Computed values

Zn3As2 (P42/nmc) by OFR2 => unit cell volume 796.0 Å³, number of formula units Z 8, volume per atom 19.90 Å³
MoAl2 (Fm-3m) by PBEsol => volume of the unit cell 218.9 Å³, number of formula units Z 4
Na4BrCl3 (Pm-3m) by LDA => cell volume V 174.2 Å³, number of formula units Z 1
HfMoGa (Imma) by PBEsol => unit cell volume (Z = 4) 202.8 Å³
Th3P4-type La3Se4 by r2SCAN0 => cell volume (28 atoms) 749.0 Å³
Na2ZnSiSe3S (P1) by r2SCAN+rVV10 => unit cell volume 188.5 Å³, number of formula units Z 1
Rh2Sb (Fm-3m) by MS2 => unit-cell volume (Z = 4) 213.5 Å³, volume per atom 17.79 Å³
TiIr (Cmcm) by r2SCAN => unit cell volume (Z = 8) 237.7 Å³
RbMo2SbO8 (Cc) by r2SCAN+rVV10 => unit cell volume 674.9 Å³, number of atoms in the cell 48
Pt2Se3 (R-3m) by r2SCAN+D3(BJ) => cell volume V (hexagonal axes, 30 atoms) 603.9 Å³
La8N4O3Se3 (Pm) by MACE-MPA-0 (machine-learned potential) => conventional cell volume (18 atoms) 408.9 Å³
Nb2As3P (Cm) by r2SCAN => volume of the conventional unit cell 212.9 Å³, number of formula units Z 2, volume per atom 17.74 Å³
RbNaO8Br2 (R3m) by LDA => cell volume (hexagonal axes, 36 atoms) 648.2 Å³
Hg2BiBr (R3m) by PBE => cell volume (hexagonal axes) 481.6 Å³, number of formula units Z 3
BaIr2Ga2 (I4/mmm) by r2SCAN => unit-cell volume (10 atoms) 205.7 Å³, volume per atom 20.57 Å³
TiSi (Cmmm) by PET-OMAD-S (machine-learned potential) => cell volume V 56.40 Å³, number of formula units Z 2, volume per atom 14.10 Å³
Cs2MgI2Cl2 (I4/mmm) by LDA => volume of the unit cell (14 atoms) 470.2 Å³, volume per atom 33.59 Å³
CdCr2Se4 spinel by MS2 => conventional cell volume 1248 Å³, number of atoms in the cell 56
RbCr(PO4)2 (P-3) by r2SCAN+U => unit cell volume 170.2 Å³, number of atoms in the cell 12
Cu2HgSnTeSe3 (Cm) by r2SCAN+rVV10 => cell volume V (Z = 2) 410.2 Å³, volume per atom 25.64 Å³
VNiB (Pnma) by r2SCAN => volume of the conventional unit cell 112.9 Å³, number of atoms in the cell 12, volume per atom 9.410 Å³
MgZn4Te5 (P3m1) by r2SCAN+rVV10 => unit cell volume 582.6 Å³, number of formula units Z 2
MgLaPd2Ge2 (P-3m1) by r2SCAN+SOC => unit-cell volume (Z = 1) 116.8 Å³
MgSi4C4 (P-3m1) by r2SCAN+rVV10 => unit cell volume 97.38 Å³, number of formula units Z 1, volume per atom 10.82 Å³
TiSSe (P3m1) by r2SCAN+D3(BJ) => unit cell volume (Z = 1) 61.34 Å³, volume per atom 20.45 Å³
CrP2O6 (C2/m) by r2SCAN+U => unit-cell volume 482.4 Å³, number of formula units Z 4, volume per atom 13.40 Å³
In4NAs2P (R3m) by LDA => cell volume (hexagonal axes) 567.1 Å³, number of atoms in the cell 24, volume per atom 23.63 Å³
CdSb2PbO6 (R3) by BLYP => unit cell volume (hexagonal axes) 549.9 Å³, number of formula units Z 3, volume per atom 18.33 Å³
CaBe2Ge2-type UCo2P2 by MACE-MPA-0 (machine-learned potential) => volume of the unit cell 137.5 Å³, number of atoms in the cell 10, volume per atom 13.75 Å³
CoPd3 (P4/mmm) by PBEsol => cell volume V 55.35 Å³, number of formula units Z 1
NiAs-type TiS by PET-OMat-S (machine-learned potential) => cell volume V (Z = 2) 59.07 Å³
VMoP2 (Pmc21) by r2SCAN+SOC => cell volume 111.6 Å³, number of formula units Z 2